Q: What does DFT-r2SCAN give for Zn2GeSiN4 (I-42m) (at a temperature of 600 K)?
A: The lattice thermal conductivity is 25 W/(m K), the isotopically pure lattice thermal conductivity is 27 W/(m K), the lattice thermal conductivity in 100 nm grains is 12 W/(m K), the lattice thermal diffusivity is 7.4 mm²/s, the isochoric heat capacity is 3.43 MJ/(m³ K) and the heat capacity weighted anharmonic linewidth percent of frequency is 1.3.

Q: What does DFT-r2SCAN give for HoCu2Ge2 (I4/mmm)?
A: The resistivity times mean free path along worst axis is 19.0 ×10⁻¹⁶ Ω m².